GGA-PBEsol run on LiMgAuSn (F-43m) finished: unit cell volume (Z = 4) = 287.5 Å³
r2SCAN+D3(BJ)-ATM run on ZnCdSSe (Cm, #8) finished: unit cell volume = 379.3 Å³, number of formula units Z = 4, volume per atom = 23.70 Å³